With DFT (r2SCAN), we obtain for Sr2CuPdAl6 (Amm2, orthorhombic) a unit cell volume (20 atoms) of 411.1 Å³. With PET-OMAD-S (machine-learned potential), we obtain for Li2CuSbS4 (Pc, monoclinic) a conventional cell volume (16 atoms) of 329.4 Å³. Calculations on 1T-PtSe2 (P-3m1) with rev-vdW-DF2 yield a volume of the conventional unit cell of 64.08 Å³ and a number of atoms in the cell of 3. With r2SCAN+rVV10, we obtain for Ag3PS4 (Pmn2_1, orthorhombic) a unit cell volume of 333.8 Å³ and a number of atoms in the cell of 16. With SevenNet-0 (machine-learned potential), we obtain for Ba8N4BrClI2 (P2/m, monoclinic) a unit cell volume of 495.1 Å³ and a number of formula units Z of 1. Calculations on Fe2Pd3Zn (P4/mmm, tetragonal) with SevenNet-0 (machine-learned potential) yield a unit cell volume of 85.70 Å³, a number of formula units Z of 1 and a volume per atom of 14.28 Å³. With DFT-PBE, we obtain for fluorite CdF2 (Fm-3m) a volume of the unit cell (12 atoms) of 165.6 Å³ and a volume per atom of 13.80 Å³. Calculations on tetragonal SiS2 with DFT-PBEsol yield a volume of the unit cell of 259.8 Å³ and a number of formula units Z of 4. Calculations on Hf2Zr2S3O3 (Cm, monoclinic) with MACE-MPA-0 (machine-learned potential) yield a unit cell volume of 316.1 Å³ and a number of formula units Z of 2. With DFT (r2SCAN), we obtain for Ni3Ge2 (R-3m) a volume of the conventional unit cell (hexagonal axes, Z = 6) of 388.5 Å³. Calculations on SnSb2Te4 (R-3m, rhombohedral) with vdW-DF-cx yield a cell volume V (hexagonal axes, 21 atoms) of 666.8 Å³. With DFT-PBEsol, we obtain for In3Ga2NAs4 (Cm) a cell volume of 458.8 Å³, a number of atoms in the cell of 20 and a volume per atom of 22.94 Å³.